First-principles data

compound	symmetry	theory	result
SiS₂ (silicon disulfide)	P2₁/c, monoclinic	vdW-DF-cx	unit-cell volume 271.2 Å³; number of formula units Z 4
Ca3Bi2Se6	R-3m	r2SCAN+rVV10	unit-cell volume (hexagonal axes, 33 atoms) 903.4 Å³
L12 Rh₃Ti	-	BEEF-vdW	unit cell volume 57.76 Å³; number of atoms in the cell 4
BiPdAu₂	P4/mmm, tetragonal	PET-MAD-S 1.6 (machine-learned potential)	volume of the conventional unit cell (Z = 1) 77.90 Å³
AuLa	Cmcm, orthorhombic	r2SCAN	unit cell volume (8 atoms) 221.8 Å³
Ge2O3F2	C2/c	r2SCAN	unit cell volume 276.1 Å³; number of atoms in the cell 28
In₃Al₂NAs₃Sb	Cm, monoclinic	PET-OMAD-S (machine-learned potential)	cell volume V (20 atoms) 474.8 Å³
Pd2CuSn	Pmmn	PBEsol	unit cell volume (8 atoms) 120.6 Å³; volume per atom 15.07 Å³
MoW₃	R3̄m, rhombohedral	EAM (force field)	unit cell volume (hexagonal axes) 190.5 Å³; number of atoms in the cell 12
Al₃InN₂As₂	P3m1, trigonal	HSE12	volume of the conventional unit cell 137.9 Å³; number of formula units Z 1
Nb₂RaO₆	C222₁, orthorhombic	r2SCAN	cell volume (Z = 8) 1025 Å³; volume per atom 14.23 Å³
ZnCa₂O₃	P2₁/m, monoclinic	r2SCAN	unit cell volume 149.2 Å³; number of formula units Z 2